Computed values

According to DFT-r2SCAN, CaSc3 in P-6m2 has a field gradient Vzz (Ca) of -4.96 ×10²¹ V/m², a field gradient's asymmetry (Ca) of 0.00, a quadrupole coupling size (Ca) of 4.89 MHz and a highest NQR line (Ca) of 1.05 MHz.
According to r2SCAN+rVV10, PaNI in No. 166 has a field gradient Vzz (N) of -0.40 ×10²¹ V/m², a field gradient's asymmetry (N) of 0.00, a quadrupole coupling size (N) of 0.200 MHz, a highest NQR line (N) of 0.150 MHz, a field gradient Vzz (I) of 8.53 ×10²¹ V/m² and a field gradient's asymmetry (I) of 0.00.
According to DFT-r2SCAN, PbHfGeO5 in C2/c has a field gradient Vzz (Pb) of -31.5 ×10²¹ V/m², a field gradient's asymmetry (Pb) of 0.89, a field gradient Vzz (Hf) of -31.1 ×10²¹ V/m², a field gradient's asymmetry (Hf) of 0.59, a quadrupole coupling size (Hf) of 2535 MHz and a highest NQR line (Hf) of 523 MHz.
According to r2SCAN+rVV10, KVS₂ in No. 15 has a field gradient Vzz (K) of 0.90 ×10²¹ V/m², a field gradient's asymmetry (K) of 0.10, a quadrupole coupling size (K) of 1.31 MHz and a highest NQR line (K) of 0.658 MHz.
At the DFT-r2SCAN level, Zr₄Ni₇Ge₆ in No. 229 shows a field gradient Vzz (Zr) of 10.7 ×10²¹ V/m², a field gradient's asymmetry (Zr) of 0.00, a quadrupole coupling size (Zr) of 45.7 MHz, a highest NQR line (Zr) of 13.7 MHz, a field gradient Vzz (Ge) of 7.58 ×10²¹ V/m² and a field gradient's asymmetry (Ge) of 0.00.
According to DFT-r2SCAN, CrRu₅Al₄ in No. 123 has a field gradient Vzz (Cr) of -2.50 ×10²¹ V/m², a field gradient's asymmetry (Cr) of 0.00, a quadrupole coupling size (Cr) of 9.08 MHz and a highest NQR line (Cr) of 4.54 MHz.
According to r2SCAN+rVV10, Sr₅As₂OSe in No. 36 has a field gradient Vzz (O) of 2.30 ×10²¹ V/m², a field gradient's asymmetry (O) of 0.61, a quadrupole coupling size (O) of 1.43 MHz, a highest NQR line (O) of 0.403 MHz, a field gradient Vzz (Se) of -1.45 ×10²¹ V/m² and a field gradient's asymmetry (Se) of 0.83.
According to DFT-r2SCAN, La₄In₂O in No. 139 has a field gradient Vzz (In) of -2.36 ×10²¹ V/m², a field gradient's asymmetry (In) of 0.00, a quadrupole coupling size (In) of 44.0 MHz, a highest NQR line (In) of 7.34 MHz, a field gradient Vzz (O) of 5.02 ×10²¹ V/m² and a field gradient's asymmetry (O) of 0.00.
At the DFT-r2SCAN level, KTlGeF6 in P312 shows a field gradient Vzz (Ge) of 0.54 ×10²¹ V/m², a field gradient's asymmetry (Ge) of 0.00, a quadrupole coupling size (Ge) of 2.58 MHz, a highest NQR line (Ge) of 0.430 MHz, a field gradient Vzz (F) of 13.7 ×10²¹ V/m² and a field gradient's asymmetry (F) of 0.10.
At the DFT-r2SCAN level, Na₂UW₂O₁₀ in No. 2 shows a field gradient Vzz (U) of -76.1 ×10²¹ V/m² and a field gradient's asymmetry (U) of 1.
At the r2SCAN+rVV10 level, C₄H₅N₂O₃P in No. 14 shows a field gradient Vzz (P) of -2.69 ×10²¹ V/m² and a field gradient's asymmetry (P) of 0.81.
At the r2SCAN+U level, LiBa4Pu3O12 in C2/m shows a field gradient Vzz (Li) of 0.00 ×10²¹ V/m².